At the r2SCAN+rVV10 level, K2H4TeO6 (C2/c) (remark: has imaginary modes; without LO-TO splitting) shows a highest optical phonon frequency at Γ of 3273 1/cm.
At the r2SCAN level, Zr4Fe (I4/m) shows a nearest-neighbour bond length d(Zr–Fe) of 2.78 Å.
According to PBEsol+DMFT, CrP2Se6 (R3) (biaxially strained by +1.5% in the (0001) plane) has a largest lasting magnetic moment of any d shell in the paramagnetic regime of 2.877 μ_B and a largest instantaneous d-shell magnetic moment of 3.209 μ_B.
At the HISS level, MgPbSnS3 (P3m1) shows a computed direct band gap of 1.078 eV.
According to PET-MAD-S 1.6 (machine-learned potential), Cd7ZnTe8 (P3m1) has a minimum optical phonon frequency ω_min at the Γ point (imaginary modes negative) of 13.73 1/cm, an average lattice thermal conductivity at room temperature of 3.366 W/(m·K), a κ_L (⊥ c, 300 K) of 3.397 W/(m·K), a c-axis lattice thermal conductivity at room temperature of 3.305 W/(m·K) and an average κ_L at room temperature (isotopically pure) of 3.403 W/(m·K).
According to HISS, Cd5STe4 (Imm2) has a computed direct band gap of 1.675 eV.
According to r2SCAN+rVV10, Na5NpTe4 (Immm) has an electron effective mass along [010] of 17 m0 and a m_e* along a of 36 m0.
At the HSE06 level, KBeInCl4 (P2_1/m) shows a computed bandgap of 4.80 eV.
According to r2SCAN, Y2Ag2Sn3 (Cmcm) has an unscreened plasma frequency of 2.69 eV, an RMS Fermi velocity of 5.06 ×10⁵ m/s, a bulk resistivity × electron mean free path of 37.2 ×10⁻¹⁶ Ω m², a minimum plasma frequency of 1.69 eV, a max. plasma freq. of 3.09 eV and a resistivity–mean free path product along the best axis of 29.3 ×10⁻¹⁶ Ω m².
According to r2SCAN, the SmCuSi (10-10) surface (P6_3/mmc) (outermost layer 2 Sm, subsurface CuSi) has a work function φ of 2.69 eV.
According to r2SCAN+rVV10 with HSE06 band edges, Fm-3m Pt(100) on P4/nmm PrOBr(001), fit 2 (remark: this method failed a lab check: a barrier's change between two metals on one substrate; 4f levels left out) has an n-type Schottky barrier height of 2.27 eV and a p-type Schottky barrier height of 3.11 eV.
According to r2SCAN+rVV10, La7PtCl12 (R-3) has a La 5d partial density of states at the Fermi level per eV per La atom of 0.53, a La 4f partial density of states at the Fermi level per eV per La atom of 0.079, a Pt 5d partial density of states at the Fermi level per eV per Pt atom of 0.13 and a Cl 3p partial density of states at the Fermi level per eV per Cl atom of 0.023.